First-principles data

Compound & System & Functional & Cleavage energy [J/m²] \\
\hline
tetragonal H$_4$NBr & sheet, layer number N = 1 & PET-OMat-S+D3(BJ) (machine-learned potential) & 0.28 \\